DFT results

YAlSe3 (space group Pm), (20-1) surface, ending in Se (out of AlSe2) over Se and Y, from the bulk band edges
functional: HSE06
surface ionization energy: 5.63 eV

MgCa2Li4Si2N6 (space group C2/m), (20-1) surface
functional: r²SCAN
surface ionization energy: 3.59 eV

Ga2BaO3S (space group Imm2), (100) surface, terminated by Ga2S over 2 O, from the bulk band edges
functional: HSE06
surface ionization energy: 7.24 eV

C12H8CoN2O6 (space group C2/c), (001) surface, terminated by 3 O over C, from the bulk band edges
functional: HSE06
surface ionization energy: 7.88 eV

Na2Se2O7 (space group Fdd2), (100) surface
functional: r²SCAN
surface ionization energy: 7.42 eV

titanite-type AlCaSiO4F, (100) surface
functional: r²SCAN
surface ionization energy: 6.83 eV

Zn5Te4S (space group Imm2), (152) surface, ending in Zn over Zn3Te4S, from the bulk band edges
functional: HSE06
surface ionization energy: 5.52 eV

MgHgSi2As4 (space group I-4), (001) surface, ending in half a plane of As over HgSi, from the bulk band edges
functional: r²SCAN
surface ionization energy: 5.38 eV

CuMg2P2O8 (space group P-1), (010) surface, terminated by half a plane of Cu over O, from the bulk band edges
functional: HSE06
surface ionization energy: 8.16 eV

6H-perovskite CaBa3Sb2O9, (001) surface, terminated by half a plane of Ca over O, from the bulk band edges
functional: HSE06
surface ionization energy: 5.02 eV

AgAlSeS (space group Cc), (010) surface, ending in S over Al, from the bulk band edges
functional: r²SCAN
surface ionization energy: 6.18 eV

AlGaN2 (space group I-42d), (102) surface, terminated by AlGaN2 over AlGaN2, from the bulk band edges
functional: r²SCAN
surface ionization energy: 6.25 eV

Ga2SrS4 (space group Cccm), (010) surface, terminated by half a plane of Sr over S, from the bulk band edges
functional: HSE06
surface ionization energy: 4.99 eV

Sr4ZrTi3O12 (space group P4/mmm), (001) surface, ending in SrO over TiO2, SrO, TiO2, SrO and ZrO2, from the bulk band edges
functional: r²SCAN
surface ionization energy: 3.79 eV

SnHf3Sr4O12 (space group P-1), (001) surface, terminated by 2 O over HfSn, from the bulk band edges
functional: HSE06
surface ionization energy: 6.70 eV

scheelite-type WBaO4 (space group I41/a), (001) surface, 9.4 Å slab
functional: HSE06@PBE
surface ionization energy: 8.13 eV

MoCsO2F3 (space group Imma), (011) surface
functional: r²SCAN
surface ionization energy: 6.90 eV

LuCsTe2 (space group P63/mmc), (11-20) surface, 4.4 Å slab
functional: PBEsol
surface ionization energy: 4.85 eV

CuMg(SeO4)2 (space group P21/c), (011) surface, ending in O over O, from the bulk band edges
functional: HSE06
surface ionization energy: 9.70 eV

monoclinic CuF2, (100) surface, terminated by F over Cu, from the bulk band edges
functional: r²SCAN
surface ionization energy: 7.20 eV

tetragonal YOF, (100) surface, terminated by YOF over YOF, from the bulk band edges
functional: r²SCAN
surface ionization energy: 5.33 eV

tetragonal SrZrO3 (space group I4/mcm), (110) surface, ending in Sr2O2 over O, from the bulk band edges
functional: r²SCAN
surface ionization energy: 4.62 eV

RaNaP (space group Pnma), (001) surface
functional: r²SCAN
surface ionization energy: 2.17 eV

CuNi9O10 (space group P-1), (120) surface, ending in O over CuNi9O8, from the bulk band edges
functional: r2SCAN+U
surface ionization energy: 4.37 eV

In5P4Sb (space group Cm), (010) surface, 4.2 Å slab
functional: PBEsol
surface ionization energy: 5.24 eV

NaScS2 (space group R-3m), (11-20) surface, 5.6 Å film
functional: r²SCAN
surface ionization energy: 4.94 eV

Ca3CuNi4(SO4)8 (space group P-1), (100) surface
functional: r2SCAN+U
surface ionization energy: 7.02 eV

CuKO2 (space group Cmcm), (110) surface, terminated by K over 2 O, from the bulk band edges
functional: r²SCAN
surface ionization energy: 3.90 eV

Sr2Mn(PO4)(P2O7) (space group P21/c), (001) surface, ending in half a plane of O over half a plane of O and P, from the bulk band edges
functional: HSE06
surface ionization energy: 8.88 eV

Ag3BrI2 (space group Imm2), (010) surface, 20.2 Å slab
functional: PBEsol
surface ionization energy: 5.70 eV

SnMnGeO6 (space group P42nm), (100) surface, terminated by 2 O over O, from the bulk band edges
functional: HSE06
surface ionization energy: 8.80 eV

Na3Y(CO3)3 (space group Ama2), (010) surface, ending in 2 O over 2 O and 2 O, from the bulk band edges
functional: r²SCAN
surface ionization energy: 7.27 eV